First-principles data

Mg$_{7}$Ag$_{13}$ [Imm2] was studied in r²SCAN, where its unit-cell volume (40 atoms) equals 719.2 Å³. Within PBE, InCu2Sb [P-6m2] is found to have a unit-cell volume of 77.44 Å³, a number of formula units Z of 1 and a volume per atom of 19.36 Å³. Within r²SCAN, Na6CuPd2O6 [C2/m] is found to have a unit-cell volume (30 atoms) of 398.4 Å³ and a volume per atom of 13.28 Å³. Ge$_{4}$Se$_{9}$ [Pca2$_{1}$] was studied in r²SCAN+rVV10, where its unit-cell volume (Z = 4) equals 1517 Å³. Cd$_{3}$Ga$_{3}$As$_{3}$SeS$_{2}$ [Cm] was studied in PBEsol, where its unit-cell volume (24 atoms) equals 577.9 Å³. CoCuPt$_{8}$ [Cmmm] was studied in MACE-MPA-0 (machine-learned potential), where its unit-cell volume (Z = 2) equals 298.5 Å³. Within PET-OMat-S (machine-learned potential), GaIn$_{2}$BN$_{4}$ [Pm] is found to have a unit-cell volume of 98.86 Å³ and a number of formula units Z of 1. RuFeIrSi [F$\bar{4}$3m] was studied in PBEsol, where its unit-cell volume (Z = 4) equals 202.7 Å³ and its volume per atom equals 12.67 Å³. Within PBE, rock-salt CaS [Fm$\bar{3}$m] is found to have a unit-cell volume (Z = 4) of 186.8 Å³. Ba$_{2}$ScO$_{3}$F [P4/nmm] was studied in SG4, where its unit-cell volume (14 atoms) equals 229.8 Å³ and its volume per atom equals 16.42 Å³. Within HSE06, CoCu2Al4 [C2/m] is found to have a unit-cell volume of 188.9 Å³ and a number of atoms in the cell of 14. Within rev-vdW-DF2, CdIn [P$\bar{6}$m2] is found to have a unit-cell volume (2 atoms) of 49.77 Å³. Within LDA, NbN [P63mc] is found to have a unit-cell volume (Z = 2) of 50.66 Å³. Within SevenNet-0 (machine-learned potential), InI$_{3}$O$_{9}$ [P6$_{3}$] is found to have a unit-cell volume (26 atoms) of 445.5 Å³. HfW$_{2}$ZrSi$_{4}$ [Pm] was studied in PET-OMat-S (machine-learned potential), where its unit-cell volume equals 252.4 Å³ and its number of formula units Z equals 2. Within rMS-RPBEl, GaAl3PBi3 [Cm] is found to have a unit-cell volume of 469.5 Å³ and a number of formula units Z of 2. Within PBEsol, InGaAs$_{2}$ [P3m1] is found to have a unit-cell volume (4 atoms) of 101.8 Å³. Within PET-MAD-S 1.6+D3(BJ) (machine-learned potential), B$_{2}$ClBr$_{5}$ [Pm] is found to have a unit-cell volume (8 atoms) of 234.3 Å³. Within PBEsol, CoPdNi4Si12 [Cmmm] is found to have a unit-cell volume of 480.5 Å³ and a number of atoms in the cell of 36. Ca$_{5}$Au$_{3}$ [P6$_{3}$/mcm] was studied in r²SCAN, where its unit-cell volume (16 atoms) equals 445.8 Å³. WCrPd$_{4}$ [P4/mmm] was studied in r²SCAN (remark: not the ground state; doubtful), where its unit-cell volume (6 atoms) equals 86.52 Å³ and its volume per atom equals 14.42 Å³. Rb$_{3}$VO$_{2}$S$_{2}$ [Fmm2] was studied in r²SCAN+rVV10, where its unit-cell volume equals 834.6 Å³ and its number of atoms in the cell equals 32. Ba$_{3}$MgTe$_{4}$ [I$\bar{4}$3m] was studied in PBE, where its unit-cell volume (Z = 2) equals 592.5 Å³. Within PBEsol, CoTi2S4 [C2/m] is found to have a unit-cell volume (14 atoms) of 207.3 Å³.